Calculations on Ca1 N2 Ti1 [Pmmn] (evaluated at temperature T = 600 K) with r2SCAN yield a lattice thermal conductivity within one 100 nm grain (a) of 3.4 W/(m K), a lattice thermal conductivity within one 100 nm grain (b) of 4.5 W/(m K) and a lattice thermal conductivity within one 100 nm grain (c) of 3.3 W/(m K).